Computed values

crystal	space group	system	theory	result
NaMnBO3	C2/c	-	r²SCAN+U	effective mass of electrons at an angle of 12° to [101] 0.42 m₀; electron effective mass along [010] 0.56 m₀; effective mass of electrons at an angle of 20° to [10−1] 0.57 m₀
Nb3TeI7	P3m1	interstitial H	r²SCAN+rVV10 with HSE06 band edges	ZPL (h⁺ capture at q = 0) 0.59 eV; reorganization energy for hole capture by the q = 0 defect 0.13 eV; emission peak energy for radiative hole capture in charge state 0 0.46 eV; emission bandwidth at 300 K for hole capture by a center of charge 0 0.21 eV
Zr3Ti2Zn3	Immm	-	r²SCAN	volume per atom 18.2 Å³ per atom
monoclinic Sc3Ag4Ga2	C2/m	-	r²SCAN	plasma frequency 4.08 eV; root-mean-square Fermi velocity 4.56 ×10⁵ m/s; bulk resistivity × electron mean free path 14.6 ×10⁻¹⁶ Ω m²; minimum plasma frequency 3.34 eV; largest principal value of ωp 4.92 eV; resistivity × MFP along the best axis 10.3 ×10⁻¹⁶ Ω m²